First-principles data

With DFT (LDA), we obtain for the barium titanium iron oxide Ba₂TiFeO₆ (Fm3̄m) (remark: doubtful: it includes the strain energy of another functional's geometry) a formation energy from the elements of -2.84 eV per atom. With DFT-r2SCAN, we obtain for Ni9Ge4B2 (I-42m) an atomic volume of 10.9 Å3/atom. With DFT-r2SCAN, we obtain for the titanium silicide Ti₃Si₂ (P4/mbm) an atomic volume of 15.1 Å3/atom. Calculations on Ba3B10O17Br2 (C2/c) with DFT-r2SCAN yield a m*h,b of 6.6 mₑ and a hole mass along the a-axis of 11 mₑ. Calculations on La2MgIr2 (C2/c) with DFT-r2SCAN yield a computed band gap in the presence of spin-orbit coupling of 0.00 eV. Calculations on the hafnium tantalum germanide Hf₁₅TaGe₁₆ (Cm) with DFT-r2SCAN yield a modulus of rigidity (G) of 72 GPa and an E-modulus of 184 GPa. With r2SCAN+rVV10 with HSE06 band edges, we obtain for an Y₂MoO₆ (100) (C2/c)/SrTiO₃ (100) (Pm3̄m) stack a valence band discontinuity ΔEv (positive if higher in Y₂MoO₆) of 0.138 eV and a conduction band discontinuity ΔEc (positive if higher in Y₂MoO₆) of 0.134 eV. With DFT-r2SCAN, we obtain for intermetallic La₂Pd₉Sn₄ (P3̄m1) a real permittivity ε′ at 633 nm of -6.3 and an imaginary part of the dielectric constant at a wavelength of 633 nm of 8.4.